Simulation summary

Zn2PN3 (Cmc21) by r²SCAN -> fixed-lattice el-ph contribution to dE_g/dT at 300 K -0.37 meV/K, explicit (electron-phonon) part of the zero-point shift of Eg -270 meV, constant-volume vibrational band-gap renormalisation at 300 K -329 meV